r2SCAN with HSE06 band edges run on scheelite calcium tungstate, substitutional Li on the Ca site (LiCa) finished: charge-state transition level (0/−) referenced to the VBM = 0.99 eV, charge-state transition level (0/−) under the CBM = 4.69 eV
r2SCAN with HSE06 band edges run on half-Heusler CoHfSb (space group F-43m), interstitial H atom (H_i) finished: charge-state transition level (+/−) referenced to the VBM = 1.20 eV, charge-state transition level (+/−) under the CBM = 0.28 eV
r2SCAN+rVV10 with HSE06 band edges run on Bi2SSe2 (space group Pnma), S antisite on the Se site (SSe), Wyckoff 4c, x = 0.22, y = 0.25, z = 0.3 (remark: further charges may be stable) finished: charge-state transition level (2+/0) referenced to the VBM = 0.24 eV, charge-state transition level (2+/0) under the CBM = 1.29 eV
DD-RSH-CAM run on BaHfN2 (space group P4/nmm), Hf self-interstitial (Hf_i) (remark: further charges may be stable) finished: charge-state transition level (+/0) referenced to the VBM = 2.61 eV, charge-state transition level (+/0) under the CBM = 0.00 eV